r²SCAN+rVV10 run on α-scandium finished: volume of the conventional unit cell = 49.46 Å³, number of atoms in the cell = 2, volume per atom = 24.73 Å³
r²SCAN+SOC run on Bi2Hf6Zn (space group P-62m) finished: unit cell volume (Z = 1) = 195.9 Å³
BEEF-vdW run on rock salt lanthanum antimonide (space group Fm-3m) finished: conventional cell volume = 284.8 Å³, number of formula units Z = 4, volume per atom = 35.60 Å³
DFT (r2SCAN) run on dicobalt boride (Co2B) (space group I4/mcm) finished: conventional cell volume (Z = 4) = 103.1 Å³, volume per atom = 8.593 Å³
DFT (r2SCAN) run on Ba2CoN2 (space group I4/mmm) (remark: doubtful) finished: unit cell volume (Z = 2) = 219.9 Å³
PET-OMAD-S (machine-learned potential) run on AuLiSn2 (space group P-3m1) finished: conventional cell volume = 87.86 Å³, number of atoms in the cell = 4
rMS-RPBEl run on CN3Nb3Ti (space group Pm-3m) finished: unit cell volume (8 atoms) = 84.85 Å³
DFT-PBE run on Cd2S2SeZn (space group P3m1) finished: volume of the conventional unit cell (6 atoms) = 151.5 Å³
DFT-PBEsol run on AgAl (space group Pm) finished: unit-cell volume (8 atoms) = 129.4 Å³
SCAN run on AuInIrZr (space group F-43m) finished: unit cell volume = 287.4 Å³, number of atoms in the cell = 16, volume per atom = 17.96 Å³
HISS+SOC run on Sc3Pt4Zn2 (space group C2/m) finished: volume of the unit cell (18 atoms) = 303.2 Å³
r²SCAN+U run on Sr2MoO4 (space group Immm) finished: unit-cell volume (14 atoms) = 200.1 Å³
PET-OMat-S (machine-learned potential) run on PbSn2Te3 (space group C2/m) finished: conventional cell volume = 405.0 Å³, number of formula units Z = 2, volume per atom = 33.75 Å³
PET-OMat-S (machine-learned potential) run on CuMgSe2 (space group Pmn2_1) finished: volume of the conventional unit cell (Z = 2) = 190.1 Å³, volume per atom = 23.76 Å³
DFT-PBEsol run on nickel monosilicide (NiSi) (space group P4/mmm) finished: cell volume V = 21.98 Å³, number of formula units Z = 1
r²SCAN+rVV10 run on Cl6Rb4Sn (space group R-3c) finished: volume of the conventional unit cell (hexagonal axes) = 2135 Å³, number of atoms in the cell = 66